Simulation summary

According to HSE06 with spin–orbit coupling, electrons in TiGeO4 [I-4m2] has a peak τ-scaled power factor σS²/τ at 300 K of 12 ×10¹⁰ W/(m K² s), a peak τ-scaled power factor σS²/τ at 600 K of 23 ×10¹⁰ W/(m K² s) and a peak τ-scaled power factor σS²/τ at 900 K of 33 ×10¹⁰ W/(m K² s).
At the HSE06 with spin–orbit coupling level, n-type carriers in triclinic WO3 shows a peak τ-scaled power factor σS²/τ at 300 K of 15 ×10¹⁰ W/(m K² s), a peak τ-scaled power factor σS²/τ at 600 K of 30 ×10¹⁰ W/(m K² s) and a peak τ-scaled power factor σS²/τ at 900 K of 45 ×10¹⁰ W/(m K² s).
According to r²SCAN with spin–orbit coupling, n-type carriers in monoclinic LiHSO4 [P21/c, #14] has a peak τ-scaled power factor σS²/τ at 300 K of 3.3 ×10¹⁰ W/(m K² s), a peak τ-scaled power factor σS²/τ at 600 K of 9.0 ×10¹⁰ W/(m K² s) and a peak τ-scaled power factor σS²/τ at 900 K of 16 ×10¹⁰ W/(m K² s).
At the r²SCAN with spin–orbit coupling level, p-type transport in monoclinic In4SiS4 [Cc, #9] (remark: The undoped crystal's own electrons and holes change the coefficient by 10 μV/K or more up to 10¹⁸ per cm³ at 900 K, and the second set's often at heavier doping and lower temperature too. Those values hang on the gap, and on giving electrons and holes the same relaxation time. r2SCAN usually makes a gap too narrow. HSE06 gives these bands a gap of 1.18 eV) shows a peak τ-scaled power factor σS²/τ at 300 K of 11 ×10¹⁰ W/(m K² s), a peak τ-scaled power factor σS²/τ at 600 K of 20 ×10¹⁰ W/(m K² s) and a peak τ-scaled power factor σS²/τ at 900 K of 27 ×10¹⁰ W/(m K² s).
At the r²SCAN with spin–orbit coupling level, p-type transport in 2H-CuGaO2 (remark: The undoped crystal's own electrons and holes change the coefficient by 10 μV/K or more up to 10¹⁸ per cm³ at 900 K, and the second set's often at heavier doping and lower temperature too. Those values hang on the gap, and on giving electrons and holes the same relaxation time. r2SCAN usually makes a gap too narrow. HSE06 gives these bands a gap of 2.44 eV) shows a peak τ-scaled power factor σS²/τ at 300 K of 59 ×10¹⁰ W/(m K² s), a peak τ-scaled power factor σS²/τ at 600 K of 86 ×10¹⁰ W/(m K² s) and a peak τ-scaled power factor σS²/τ at 900 K of 100 ×10¹⁰ W/(m K² s).
According to r²SCAN with spin–orbit coupling, p-type transport in orthorhombic Ca2ZnP2 [Cmc21, #36] has a maximum S²σ/τ at 300 K for abs(S) ≥ 100 μV/K of 5.8 ×10¹⁰ W/(m K² s).
According to r²SCAN with spin–orbit coupling, holes in sulvanite-type Cu3VTe4 [P-43m] (remark: The undoped crystal's own electrons and holes change the coefficient by 10 μV/K or more up to 10¹⁸ per cm³ at 600 K and up to 10¹⁹ at 900 K, and the second set's often at heavier doping and lower temperature too. Those values hang on the gap, and on giving electrons and holes the same relaxation time. r2SCAN usually makes a gap too narrow. HSE06 gives these bands a gap of 1.00 eV) has a maximum S²σ/τ at 300 K for abs(S) ≥ 100 μV/K of 5.9 ×10¹⁰ W/(m K² s) and a maximum S²σ/τ at 600 K for abs(S) ≥ 100 μV/K of 22 ×10¹⁰ W/(m K² s).
At the HSE06 level, n-type carriers in rhombohedral ErAl3(BO3)4 [R32, #155] shows a peak τ-scaled power factor σS²/τ at 300 K of 13 ×10¹⁰ W/(m K² s), a peak τ-scaled power factor σS²/τ at 600 K of 20 ×10¹⁰ W/(m K² s) and a peak τ-scaled power factor σS²/τ at 900 K of 20 ×10¹⁰ W/(m K² s).
According to r²SCAN with spin–orbit coupling, p-type transport in cubic NH4BPO4F [P213, #198] (remark: The holes are so heavy that they may hop rather than move in bands, which the calculation assumes) has a peak τ-scaled power factor σS²/τ at 300 K of 4.4 ×10¹⁰ W/(m K² s), a peak τ-scaled power factor σS²/τ at 600 K of 3.6 ×10¹⁰ W/(m K² s) and a peak τ-scaled power factor σS²/τ at 900 K of 3.0 ×10¹⁰ W/(m K² s).
At the HSE06 with spin–orbit coupling level, holes in Li4UO5 [I4/m] shows a peak τ-scaled power factor σS²/τ at 300 K of 17 ×10¹⁰ W/(m K² s), a peak τ-scaled power factor σS²/τ at 600 K of 30 ×10¹⁰ W/(m K² s) and a peak τ-scaled power factor σS²/τ at 900 K of 36 ×10¹⁰ W/(m K² s).
According to r²SCAN with spin–orbit coupling, electrons in BiMgO3 [P21/c] has a peak τ-scaled power factor σS²/τ at 300 K of 14 ×10¹⁰ W/(m K² s), a peak τ-scaled power factor σS²/τ at 600 K of 36 ×10¹⁰ W/(m K² s) and a peak τ-scaled power factor σS²/τ at 900 K of 52 ×10¹⁰ W/(m K² s).
At the r²SCAN with spin–orbit coupling level, holes in Li2MgBr4 [Cmmm] shows a peak τ-scaled power factor σS²/τ at 300 K of 13 ×10¹⁰ W/(m K² s), a peak τ-scaled power factor σS²/τ at 600 K of 30 ×10¹⁰ W/(m K² s) and a peak τ-scaled power factor σS²/τ at 900 K of 44 ×10¹⁰ W/(m K² s).